DFT results

r²SCAN+rVV10 gives copper(100) [Fm-3m] covered by titanium(0001) [P6_3/mmc], fit 3 a work of separation of 4.27 J/m^2, a shortest interatomic distance across the interface of 2.54 Å and an interfacial contact potential of 0.100 eV.

SevenNet-l3i5 (machine-learned potential) predicts that V2IrTe6 (100) [#12] (9.6 Å film) has a surface energy σ of 0.35 J/m^2.

r²SCAN+rVV10 predicts that Rb2SiAs2 [Ibam] has a Pugh ratio (K/G) of 2.48, a compressional wave velocity of 3.14 km/s, a transverse wave speed cT of 1.61 km/s, a Debye sound velocity vD of 1.80 km/s, a Debye characteristic temperature of 170 K and a theoretical minimum κL of 0.35 W m⁻¹ K⁻¹.

Boltzmann equation in r²SCAN gives NiAsO3 [#162] (temperature: 300) a mean relative spectral width of the phonon modes at room temperature from Boltzmann transport theory at the r²SCAN level of 1.37 % and a coherence fraction κC/(κP + κC) at room temperature from r2SCAN BTE calculations of 1.30 %.

hybrid DFT (HSE06) predicts that RbTl2Ga3F12 [#166] has a theoretical minimum vertical gap between the valence and conduction bands of 6.47 eV, a theoretical Eg^SOC of 6.24 eV and a theoretical SOC-corrected minimum direct gap of 6.36 eV.

DFT (r2SCAN) gives V5Cr4Fe [#123] a cell volume per atom of 12.7 Å3/atom.

DFT (r2SCAN) gives ThHf2O6 [#162] a magnetic moment per atom of 0.00 μB per atom.

r²SCAN with spin–orbit coupling gives K2NiMnS4 [#70] a Ni orbital moment for magnetization along the b axis of 0.071 μ_B.

MACE-MPA-0 (machine-learned potential) gives ZrTiMn2Co2Ga2 [#115] (1 + 1 superlattice) a cell volume per atom of 13.6 Å3/atom.

DFT (r2SCAN) predicts that CoRh5Ga6 [#71] has a theoretical E_gap of 0.00 eV.

hybrid DFT (HSE06) gives SnAsS3 [#148] (on the lattice of SnPS3) a theoretical E_gap of 1.42 eV.

r²SCAN with spin–orbit coupling predicts that holes in MgCdSi2As4 [I-4] has a maximum S²σ/τ at room temperature for abs(S) ≥ 100 μV/K of 15 ×10¹⁰ W/(m K² s).

r²SCAN+U predicts that Ag3PuBr7 [#8] has a formation energy relative to the convex hull of 64 meV per atom and a mass per unit volume of 4.91 g/cm³.

HSE06 with spin–orbit coupling predicts that electrons in NaBa4CuO4(CO3)2 [I-42m] has a Seebeck coefficient at room temperature and a carrier concentration of 1e+18 cm⁻³ of -580 uV/K, a Seebeck coefficient at room temperature and a carrier concentration of 1e+19 cm⁻³ of -382 uV/K, a Seebeck coefficient at room temperature and a carrier concentration of 1e+20 cm⁻³ of -184 uV/K and a Seebeck coefficient at room temperature and a carrier concentration of 1e+21 cm⁻³ of -31 uV/K.

r²SCAN+rVV10 gives Ba2ScAlS5 [Cmc21] an rms displacement of Ba along the a axis at 298 K of 0.087 Å, a r.m.s. amplitude of vibration of barium parallel to the b axis at 298 K of 0.110 Å, a square root of the c-axis mean-square displacement (MSD) of Ba at 298 K of 0.108 Å, an rms displacement of Sc along the a axis at 298 K of 0.087 Å, a r.m.s. amplitude of vibration of scandium parallel to the b axis at 298 K of 0.096 Å and a square root of the c-axis mean-square displacement (MSD) of Sc at 298 K of 0.096 Å.

DFT (r2SCAN) gives KCu2(SeO4)2(OH)2 [#12] a formation energy relative to the convex hull of 61 meV per atom, an E_coh per atom of 3.63 eV/atom and a mass per unit volume of 3.13 g/cm³.

hybrid DFT (HSE06) predicts that Bi2TaO5F [Pca21] has a theoretical E_gap of 3.96 eV.

r²SCAN+U predicts that Rb3Ag2UCl9 [#12] has a m* of holes at 4° from the normal to (100) of 0.86 m_e, a b-axis hole effective mass of 3.1 m_e and a hole effective mass mh* at 4° from [001] of 4.7 m_e.

DFT (r2SCAN) gives ordered Sn0.25Si0.75 [#59] (-2.25% biaxial strain in the (010) plane, other dimensions held) a strain energy Es of 15.03 meV per atom and an average in-plane normal stress (+ tensile, − compressive) of -4.783 GPa.

hybrid DFT (HSE06) predicts that KCuF6 [R-3m] has a theoretical minimum vertical gap between the valence and conduction bands of 2.59 eV and a theoretical Eg^SOC of 2.55 eV.

DFT (r2SCAN) predicts that NiS2 (nickel disulphide) [#58] has a formation energy relative to the convex hull of 8 meV per atom, an E_coh per atom of 3.94 eV/atom and a mass per unit volume of 4.35 g/cm³. When NiS2 (Pa-3) is measured, the density is 4.39 g/cm³.

DFT (r2SCAN) gives Be4CN4 [P-43m] a mass per unit volume of 3.05 g/cm³, a formation energy ΔEcp relative to the most competing phases of 611 meV per atom and an E_coh per atom of 4.99 eV/atom.

DFT-PBEsol predicts that Cd4Mn6TeS3Se6 [#6] (spins ferromagnetic) has an E_f of -0.35 eV/atom.

r²SCAN+rVV10 gives Tl2Np2PuS6 [#12] a maximum integrated spin magnetization within an atomic sphere of 4.51 μ_B.

DFT (r2SCAN) gives Pd4Ga3Si [#146] an interband ε2 at 3 eV of 15 and an interband ε2 at 5 eV of 7.0.

r²SCAN+rVV10+SOC predicts that HfZrTa4 [F-43m] has a cell volume per atom of 19.8 Å3/atom.

DFT (r2SCAN) predicts that Y12Ni6Pd [#204] has an Y 4d partial density of states at the Fermi level per eV per Y atom of 1.03, a Ni 3d partial density of states at the Fermi level per eV per Ni atom of 0.47 and a Pd 4d partial density of states at the Fermi level per eV per Pd atom of 0.083.

r²SCAN+rVV10 with HSE06 band edges gives copper aluminum diselenide (101) [I-42d] contacted by tungsten disilicide (101) [I4/mmm] (remark: this method failed a lab check: a barrier's change between two metals on one substrate) an n-type Schottky barrier of 1.14 eV and a p-type Schottky barrier of 1.17 eV.

r²SCAN+U gives CaMg30CoO32 [#123] a theoretical E_gap of 3.35 eV.

DFT-PBEsol gives LaYIn2Sc4Te4 [#107] (remark: doubtful: the cell and its end members may not have kept one structure) a ΔE_mix vs. P4mm YInSc2Te2 and P4mm LaInSc2Te2 of 2.845 meV per atom.

rev-vdW-DF2 predicts that a sheet of MnS2 (manganese disulphide) [#186] (2 layers) has a cleavage energy Ecl of 0.36 J/m^2.

DFT (r2SCAN) gives Ta3Nb2Re [Cmmm] an elongation of the Wulff shape of 1.01, a flatness of the equilibrium crystal habit of 1.007, a weighted surface energy γ̄ (Wulff shape) of 2.74 J/m^2, a formation energy of a 5 nm nanoparticle of 0.190 eV/atom and an equilibrium crystal shape (ECS) sphericity Ψ of 0.95.